{"formula": "half-Heusler NbRuSb", "sg": "F-43m", "case": "interstitial H, in the growth that favours it most", "xc": "r2SCAN with HSE06 band edges", "defect formation enthalpy with the Fermi energy at midgap [eV]": 1.19}
{"formula": "FeAl3 (iron trialuminide)", "sg": "P42/mnm, No. 136", "case": "silicon-for-aluminum substitution, 8j position, fractional coordinates 0.34, 0.34, 0.26, at the defect's most favourable allowed chemical potentials", "xc": "r2SCAN with HSE06 band edges", "remark": "further charges may be stable", "defect formation enthalpy with the Fermi energy at midgap [eV]": 0.03}
{"formula": "B2 Ba1 Se4", "sg": "Cccm, No. 66", "case": "silicon-for-boron substitution, growth conditions most conducive to defect formation", "xc": "r2SCAN+rVV10 with HSE06 band edges", "remark": "further charges may be stable", "defect formation enthalpy with the Fermi energy at midgap [eV]": 1.31}
{"formula": "YAgSe2", "sg": "P212121", "case": "Mg on Y's site, in the growth that favours it most", "xc": "r2SCAN with HSE06 band edges", "defect formation enthalpy with the Fermi energy at midgap [eV]": -0.09}
{"formula": "As2 Cu1 Ga3 Te2", "sg": "P-4m2, No. 115", "case": "vacant arsenic site, growth conditions most conducive to defect formation", "xc": "r2SCAN+rVV10 with HSE06 band edges", "defect formation enthalpy with the Fermi energy at midgap [eV]": 2.64}
{"formula": "O1 S2 Y2", "sg": "P21/c, No. 14", "case": "yttrium self-interstitial, growth conditions most conducive to defect formation", "xc": "r2SCAN with HSE06 band edges", "remark": "further charges may be stable", "defect formation enthalpy with the Fermi energy at midgap [eV]": 4.28}
{"formula": "ZrS3 (zirconium trisulphide)", "sg": "P21/m, No. 11", "case": "vacant zirconium site, growth conditions most conducive to defect formation", "xc": "r2SCAN+rVV10 with HSE06 band edges", "remark": "further charges may be stable", "defect formation enthalpy with the Fermi energy at midgap [eV]": 2.46}
{"formula": "Ba2 N8 Si5", "sg": "Pmn21, No. 31", "case": "sulfur-for-nitrogen substitution, lattice site 2a (0 0.8 0.84), growth environment most favourable for its incorporation", "xc": "r2SCAN with HSE06 band edges", "remark": "further charges may be stable", "defect formation enthalpy with the Fermi energy at midgap [eV]": 3.85}